Computed values

Within MACE-MPA-0 (machine-learned potential), Co2La2SiSn (P4mm, no. 99) is found to have a cell volume V of 130.7 Å³, a number of formula units Z of 1 and a volume per atom of 21.79 Å³.
Be5Cd3S4Se4 (P3m1, no. 156) was studied in r²SCAN+D4, where its unit-cell volume (Z = 1) equals 310.8 Å³.
Zr2N2S (P-3m1) was studied in WC, where its unit cell volume equals 71.52 Å³ and its number of formula units Z equals 1.
Within PBEsol, Ge4PbSi10Sn (Amm2, no. 38) is found to have a volume of the conventional unit cell (32 atoms) of 720.4 Å³.
AsIn2P (P3m1, no. 156) was studied in PBE+D4, where its conventional cell volume equals 323.9 Å³, its number of formula units Z equals 3 and its volume per atom equals 26.99 Å³.
Within r²SCAN+rVV10, As8K2Sn2Zn7 (P4_2/nmc, no. 137) is found to have a conventional cell volume of 877.8 Å³ and a number of atoms in the cell of 38.
Within SevenNet-l3i5 (machine-learned potential), In2Al2N3P (P3m1) is found to have a unit cell volume (8 atoms) of 117.6 Å³.
Within PET-OMAD-S+D3(BJ) (machine-learned potential), ordered Sc0.75In0.25N (C2/m, no. 12) is found to have a cell volume (16 atoms) of 179.4 Å³.
CoSbU (F-43m, no. 216) was studied in MACE-MPA-0 (machine-learned potential), where its volume of the unit cell (Z = 4) equals 252.3 Å³ and its volume per atom equals 21.03 Å³.
Within r²SCAN+rVV10, Co3V (Pm-3m, no. 221) is found to have a unit-cell volume of 41.66 Å³ and a number of formula units Z of 1.
Fe2N (diiron nitride) (P-1, no. 2) was studied in r2SCAN, where its cell volume V (Z = 4) equals 122.6 Å³.
Within r2SCAN, LaIr2B2C (I4/mmm) is found to have a cell volume V (Z = 2) of 157.6 Å³.
CsGeBi (P63mc) was studied in PET-OMat-S (machine-learned potential), where its cell volume V equals 242.9 Å³ and its number of formula units Z equals 2.
Pt3Zn (Fmmm) was studied in PET-OMat-S (machine-learned potential), where its volume of the conventional unit cell (16 atoms) equals 244.0 Å³.
Within PBEsol, Be3SeTe3Zn (R3m, no. 160) is found to have a unit cell volume (hexagonal axes) of 531.8 Å³ and a number of atoms in the cell of 24.
Se (selenium) (P3_121, no. 152) was studied in r²SCAN+D3, where its volume of the conventional unit cell equals 66.51 Å³, its number of atoms in the cell equals 3 and its volume per atom equals 22.17 Å³.
Within HSEsol, Ag2Cu2LaLuZn6 (Imm2, no. 44) is found to have a cell volume V (Z = 2) of 411.4 Å³.
AlGe2InO7 (C2/m, no. 12) was studied in MACE-MPA-0 (machine-learned potential), where its conventional cell volume (44 atoms) equals 526.5 Å³ and its volume per atom equals 11.97 Å³.
Within HSE06, BaAl2O4 (barium aluminate) (C2, no. 5) is found to have a volume of the conventional unit cell (28 atoms) of 417.4 Å³.
Within PBE, Co2TlTm2 (Pmc2_1, no. 26) is found to have a cell volume (Z = 2) of 195.6 Å³.
Within LDA, Eu2GaIr2Sn3 (Cm, no. 8) is found to have a unit cell volume (Z = 2) of 334.6 Å³.
Within PET-MAD-S 1.6 (machine-learned potential), Ir2LaSi2 (P4/nmm, no. 129) is found to have a volume of the conventional unit cell of 176.4 Å³, a number of atoms in the cell of 10 and a volume per atom of 17.64 Å³.
α-magnesium bismuthide (P-3m1, no. 164) was studied in PET-MAD-S 1.6 (machine-learned potential), where its volume of the conventional unit cell equals 139.8 Å³ and its number of atoms in the cell equals 5.
Within HSE06, IrMo7 (I4/mmm, no. 139) is found to have a volume of the conventional unit cell (16 atoms) of 243.9 Å³.